crystal	symmetry	functional	result
IrSe2F	P3m1	r2SCAN shifted to the HSE06 gap+SOC	computed absorption onset relative to the band gap 0.55 eV; threshold energy for direct absorption of 10 per micrometer 2.37 eV; direct optical absorption coefficient α at λ = 589 nm 0.00 per μm; ideal solar cell efficiency for a 0.5 μm thick absorber with direct absorption only 12.6 %
Ba3As2S8	R-3m	r2SCAN+rVV10 shifted to the HSE06 gap	computed absorption onset relative to the band gap 0.44 eV; threshold energy for direct absorption of 10 per micrometer 3.47 eV; direct optical absorption coefficient α at λ = 589 nm 0.0054 per μm; ideal solar cell efficiency for a 0.5 μm thick absorber with direct absorption only 14.1 %
YTeAt	Pmmn	r2SCAN shifted to the HSE06 gap+SOC	computed absorption onset relative to the band gap 0.73 eV; threshold energy for direct absorption of 10 per micrometer 2.50 eV; direct optical absorption coefficient α at λ = 589 nm 0.50 per μm; ideal solar cell efficiency for a 0.5 μm thick absorber with direct absorption only 13.1 %
BaLa2In2S7	Pbam	r2SCAN shifted to the HSE06 gap	computed absorption onset relative to the band gap 0.35 eV; threshold energy for direct absorption of 10 per micrometer 3.48 eV; direct optical absorption coefficient α at λ = 589 nm 0.00 per μm; ideal solar cell efficiency for a 0.5 μm thick absorber with direct absorption only 10.9 %
CdMgO2	Pmmn	r2SCAN shifted to the HSE06 gap	computed absorption onset relative to the band gap 0.82 eV; threshold energy for direct absorption of 10 per micrometer 3.98 eV; direct optical absorption coefficient α at λ = 589 nm 0.00 per μm; ideal solar cell efficiency for a 0.5 μm thick absorber with direct absorption only 1.6 %
Rb2Ag4S3	C2/m	r2SCAN shifted to the HSE06 gap	computed absorption onset relative to the band gap 0.03 eV; threshold energy for direct absorption of 10 per micrometer 2.45 eV; direct optical absorption coefficient α at λ = 589 nm 8.2 per μm; ideal solar cell efficiency for a 0.5 μm thick absorber with direct absorption only 28.1 %
IrBiYO6	P-31c	r2SCAN shifted to the HSE06 gap	computed absorption onset relative to the band gap 0.25 eV; threshold energy for direct absorption of 10 per micrometer 1.18 eV; direct optical absorption coefficient α at λ = 589 nm 27 per μm; ideal solar cell efficiency for a 0.5 μm thick absorber with direct absorption only 23.2 %
TiCrIn2F8	P-1	r2SCAN+U+rVV10 shifted to the HSE06 gap	computed absorption onset relative to the band gap 0.12 eV; threshold energy for direct absorption of 10 per micrometer 2.82 eV; direct optical absorption coefficient α at λ = 589 nm 0.00 per μm; ideal solar cell efficiency for a 0.5 μm thick absorber with direct absorption only 10.3 %
Cr2Ag2PS6	C2/m	r2SCAN shifted to the HSE06 gap	computed absorption onset relative to the band gap 0.15 eV; threshold energy for direct absorption of 10 per micrometer 1.94 eV; direct optical absorption coefficient α at λ = 589 nm 31 per μm; ideal solar cell efficiency for a 0.5 μm thick absorber with direct absorption only 25.8 %
Sr2PdNpO6	C2/m	r2SCAN shifted to the HSE06 gap	computed absorption onset relative to the band gap 0.37 eV; threshold energy for direct absorption of 10 per micrometer 3.53 eV; direct optical absorption coefficient α at λ = 589 nm 0.00 per μm; ideal solar cell efficiency for a 0.5 μm thick absorber with direct absorption only 5.0 %
VAgK2Se4	Fddd	r2SCAN+rVV10 shifted to the HSE06 gap	computed absorption onset relative to the band gap 0.13 eV; threshold energy for direct absorption of 10 per micrometer 2.32 eV; direct optical absorption coefficient α at λ = 589 nm 1.5 per μm; ideal solar cell efficiency for a 0.5 μm thick absorber with direct absorption only 20.0 %
BiAuBr6	P-1	r2SCAN+rVV10 shifted to the HSE06 gap	computed absorption onset relative to the band gap 0.12 eV; threshold energy for direct absorption of 10 per micrometer 2.54 eV; direct optical absorption coefficient α at λ = 589 nm 0.00 per μm; ideal solar cell efficiency for a 0.5 μm thick absorber with direct absorption only 16.5 %
Zn2GaCr3Se8	R-3m	r2SCAN shifted to the HSE06 gap	computed absorption onset relative to the band gap 0.19 eV; threshold energy for direct absorption of 10 per micrometer 2.17 eV; direct optical absorption coefficient α at λ = 589 nm 5.5 per μm; ideal solar cell efficiency for a 0.5 μm thick absorber with direct absorption only 25.4 %
FeCs2Te2	Ibam	r2SCAN+rVV10 shifted to the HSE06 gap	computed absorption onset relative to the band gap 0.12 eV; threshold energy for direct absorption of 10 per micrometer 2.45 eV; direct optical absorption coefficient α at λ = 589 nm 0.00 per μm; ideal solar cell efficiency for a 0.5 μm thick absorber with direct absorption only 12.2 %
C28H18N4O2	P-1	r2SCAN+rVV10 shifted to the HSE06 gap	computed absorption onset relative to the band gap 0.12 eV; threshold energy for direct absorption of 10 per micrometer 2.11 eV; ideal solar cell efficiency for a 0.5 μm thick absorber with direct absorption only 16.4 %
VSr2N3	Cmce	r2SCAN shifted to the HSE06 gap	computed absorption onset relative to the band gap 0.01 eV; threshold energy for direct absorption of 10 per micrometer 3.15 eV; direct optical absorption coefficient α at λ = 589 nm 0.00 per μm; ideal solar cell efficiency for a 0.5 μm thick absorber with direct absorption only 12.6 %
CaPtF5	C2/c	r2SCAN shifted to the HSE06 gap	computed absorption onset relative to the band gap 0.08 eV; threshold energy for direct absorption of 10 per micrometer 3.05 eV; direct optical absorption coefficient α at λ = 589 nm 0.00 per μm; ideal solar cell efficiency for a 0.5 μm thick absorber with direct absorption only 3.9 %
In2LiNaCl4	P1	r2SCAN+rVV10 shifted to the HSE06 gap	computed absorption onset relative to the band gap 0.01 eV; threshold energy for direct absorption of 10 per micrometer 2.88 eV; ideal solar cell efficiency for a 0.5 μm thick absorber with direct absorption only 25.0 %
Se2O2F2	C2	r2SCAN+rVV10 shifted to the HSE06 gap	computed absorption onset relative to the band gap 0.00 eV; threshold energy for direct absorption of 10 per micrometer 2.63 eV; direct optical absorption coefficient α at λ = 589 nm 0.00 per μm; ideal solar cell efficiency for a 0.5 μm thick absorber with direct absorption only 16.4 %
C13H6F5N	P-1	r2SCAN+rVV10 shifted to the HSE06 gap	computed absorption onset relative to the band gap 0.04 eV; threshold energy for direct absorption of 10 per micrometer 3.20 eV; direct optical absorption coefficient α at λ = 589 nm 0.00 per μm; ideal solar cell efficiency for a 0.5 μm thick absorber with direct absorption only 3.1 %
Zn2CoTeO6	C2/c	r2SCAN+U shifted to the HSE06 gap	computed absorption onset relative to the band gap 1.06 eV; threshold energy for direct absorption of 10 per micrometer 4.14 eV; direct optical absorption coefficient α at λ = 589 nm 0.00 per μm; ideal solar cell efficiency for a 0.5 μm thick absorber with direct absorption only 3.3 %
GaSr3Na3As4	P63mc	r2SCAN+rVV10 shifted to the HSE06 gap	computed absorption onset relative to the band gap 0.22 eV; threshold energy for direct absorption of 10 per micrometer 2.53 eV; direct optical absorption coefficient α at λ = 589 nm 3.4 per μm; ideal solar cell efficiency for a 0.5 μm thick absorber with direct absorption only 27.1 %
BaGaSiH	P3m1	r2SCAN shifted to the HSE06 gap	computed absorption onset relative to the band gap 0.54 eV; threshold energy for direct absorption of 10 per micrometer 1.70 eV; direct optical absorption coefficient α at λ = 589 nm 25 per μm; ideal solar cell efficiency for a 0.5 μm thick absorber with direct absorption only 17.6 %
CsTlGeI4	I4mm	r2SCAN+rVV10 shifted to the HSE06 gap	computed absorption onset relative to the band gap 0.01 eV; threshold energy for direct absorption of 10 per micrometer 1.75 eV; direct optical absorption coefficient α at λ = 589 nm 15 per μm; ideal solar cell efficiency for a 0.5 μm thick absorber with direct absorption only 32.6 %
SnAl2FeO6	P1	r2SCAN+U shifted to the HSE06 gap	computed absorption onset relative to the band gap 1.52 eV; threshold energy for direct absorption of 10 per micrometer 5.09 eV; direct optical absorption coefficient α at λ = 589 nm 0.074 per μm; ideal solar cell efficiency for a 0.5 μm thick absorber with direct absorption only 4.1 %
K3Sc2SbTe6	C2/m	r2SCAN+rVV10 shifted to the HSE06 gap	computed absorption onset relative to the band gap 0.16 eV; threshold energy for direct absorption of 10 per micrometer 2.30 eV; direct optical absorption coefficient α at λ = 589 nm 0.00 per μm; ideal solar cell efficiency for a 0.5 μm thick absorber with direct absorption only 15.3 %
GaNiLa2O6	P21/c	r2SCAN+U shifted to the HSE06 gap	computed absorption onset relative to the band gap 0.60 eV; threshold energy for direct absorption of 10 per micrometer 2.21 eV; direct optical absorption coefficient α at λ = 589 nm 0.00 per μm; ideal solar cell efficiency for a 0.5 μm thick absorber with direct absorption only 13.1 %
SnThK2S4	P2/m	r2SCAN+rVV10 shifted to the HSE06 gap	computed absorption onset relative to the band gap 0.90 eV; threshold energy for direct absorption of 10 per micrometer 3.11 eV; direct optical absorption coefficient α at λ = 589 nm 0.00 per μm; ideal solar cell efficiency for a 0.5 μm thick absorber with direct absorption only 5.4 %
Ba6Sb3P	P21/c	r2SCAN+rVV10 shifted to the HSE06 gap	computed absorption onset relative to the band gap 0.16 eV; threshold energy for direct absorption of 10 per micrometer 1.96 eV; direct optical absorption coefficient α at λ = 589 nm 15 per μm; ideal solar cell efficiency for a 0.5 μm thick absorber with direct absorption only 28.6 %
Ba3Zr2Se7	I4/mmm	r2SCAN+rVV10 shifted to the HSE06 gap	computed absorption onset relative to the band gap 0.42 eV; threshold energy for direct absorption of 10 per micrometer 2.05 eV; direct optical absorption coefficient α at λ = 589 nm 11 per μm; ideal solar cell efficiency for a 0.5 μm thick absorber with direct absorption only 15.1 %
InCa3N3	Cmcm	r2SCAN shifted to the HSE06 gap	computed absorption onset relative to the band gap 0.05 eV; threshold energy for direct absorption of 10 per micrometer 2.00 eV; direct optical absorption coefficient α at λ = 589 nm 12 per μm; ideal solar cell efficiency for a 0.5 μm thick absorber with direct absorption only 27.5 %
Ge4Te3Se	R3m	r2SCAN+rVV10 shifted to the HSE06 gap	computed absorption onset relative to the band gap 0.09 eV; threshold energy for direct absorption of 10 per micrometer 1.08 eV; direct optical absorption coefficient α at λ = 589 nm 110 per μm; ideal solar cell efficiency for a 0.5 μm thick absorber with direct absorption only 12.9 %